Calculated properties

With r²SCAN, we obtain for Mn3FeAl2Ta2N8 (Pc) a shear elastic modulus of 56 GPa and an elastic modulus of 149 GPa.

With r²SCAN, we obtain for NbVAl (Imma, no. 74) a shear elastic modulus of 87.3 GPa, an elastic modulus of 220 GPa, a Poisson ratio (ν) of 0.26, a D_calc of 6.04 g cm⁻³, a bulk modulus of elasticity of 153 GPa and a universal anisotropy index A^U of 0.56.

With r²SCAN, we obtain for WPd2Cu (P4/mmm, no. 123) a shear elastic modulus of 91.8 GPa, an elastic modulus of 241 GPa, a Poisson ratio (ν) of 0.31, a D_calc of 13.5 g cm⁻³, a bulk modulus of elasticity of 214 GPa and a universal anisotropy index A^U of 0.96.

Calculations on Mg2Pd3Sb2 (R3m, no. 160) with r²SCAN yield a shear elastic modulus of 30.2 GPa, an elastic modulus of 82.3 GPa, a Poisson ratio (ν) of 0.36, a D_calc of 7.74 g cm⁻³, a bulk modulus of elasticity of 98.3 GPa and a universal anisotropy index A^U of 1.4.